When Lu3PO3 [C2/m] is calculated with r²SCAN, the 2p orbital population per O atom (occupied states) is 4.9 and the band center ε_2p − E_VBM of occupied O states is -5.19 eV. We ran r²SCAN on Hf3Ge2 [P4/mbm] and found that its 5d orbital population per Hf atom (occupied states) is 3.1, its band center ε_5d − E_F of occupied Hf states is -2.00 eV, its 4s orbital population per Ge atom (occupied states) is 1.2, its band center ε_4s − E_F of occupied Ge states is -9.32 eV, its 4p orbital population per Ge atom (occupied states) is 3.0 and its band center ε_4p − E_F of occupied Ge states is -3.29 eV. We ran r²SCAN on Ga2Rh4NiFe [P4/mmm] and found that its 3d orbital population per Fe atom (occupied states) is 6.4, its band center ε_3d − E_F of occupied Fe states is -4.19 eV, its 3d orbital population per Ni atom (occupied states) is 8.7, its band center ε_3d − E_F of occupied Ni states is -2.28 eV, its 4d orbital population per Rh atom (occupied states) is 8.4 and its band center ε_4d − E_F of occupied Rh states is -3.07 eV. When Ca8Rh2Zn [Cm] is calculated with r²SCAN, the 4d orbital population per Rh atom (occupied states) is 9.1, the band center ε_4d − E_F of occupied Rh states is -1.89 eV, the 3d orbital population per Zn atom (occupied states) is 10 and the band center ε_3d − E_F of occupied Zn states is -7.22 eV. When AlMgLa2N [P4/mmm] is calculated with r²SCAN, the 2p orbital population per N atom (occupied states) is 4.2 and the band center ε_2p − E_F of occupied N states is -3.14 eV. We ran r²SCAN on CuNi4N [C2/c] and found that its 3d orbital population per Ni atom (occupied states) is 8.8, its band center ε_3d − E_F of occupied Ni states is -2.02 eV, its 3d orbital population per Cu atom (occupied states) is 9.8, its band center ε_3d − E_F of occupied Cu states is -2.64 eV, its 2p orbital population per N atom (occupied states) is 4.2 and its band center ε_2p − E_F of occupied N states is -7.52 eV. We ran r²SCAN on Al3Ir2NiHf2Sc [Amm2] and found that its 5d orbital population per Ir atom (occupied states) is 8.0, its band center ε_5d − E_F of occupied Ir states is -3.20 eV, its 3p orbital population per Al atom (occupied states) is 2.4 and its band center ε_3p − E_F of occupied Al states is -3.18 eV. When Ge11Si18P3 [P1] is calculated with r²SCAN, the 3p orbital population per P atom (occupied states) is 3.6 and the band center ε_3p − E_F of occupied P states is -4.93 eV. When In4MgLaO8 [R3m] is calculated with r²SCAN, the 5d orbital population per La atom (occupied states) is 1.2, the band center ε_5d − E_F of occupied La states is -5.52 eV, the 4f orbital population per La atom (occupied states) is 0.2, the band center ε_4f − E_F of occupied La states is -4.88 eV, the 5s orbital population per In atom (occupied states) is 0.7 and the band center ε_5s − E_F of occupied In states is -7.29 eV. When TiFeKSe3 [P21/m] is calculated with r²SCAN, the 4p orbital population per Se atom (occupied states) is 4.8 and the band center ε_4p − E_F of occupied Se states is -3.50 eV. We ran r²SCAN on GaBa4O [Pmn21] and found that its 5p orbital population per Ba atom (occupied states) is 5.9, its band center ε_5p − E_F of occupied Ba states is -14.23 eV, its 4s orbital population per Ga atom (occupied states) is 1.7, its band center ε_4s − E_F of occupied Ga states is -5.30 eV, its 4p orbital population per Ga atom (occupied states) is 3.3 and its band center ε_4p − E_F of occupied Ga states is -0.58 eV. We ran r²SCAN on Al2Cu3Pt4 [P-3m1] and found that its 5d orbital population per Pt atom (occupied states) is 9.1, its band center ε_5d − E_F of occupied Pt states is -3.80 eV, its 3d orbital population per Cu atom (occupied states) is 9.8, its band center ε_3d − E_F of occupied Cu states is -2.76 eV, its 3p orbital population per Al atom (occupied states) is 2.3 and its band center ε_3p − E_F of occupied Al states is -4.82 eV.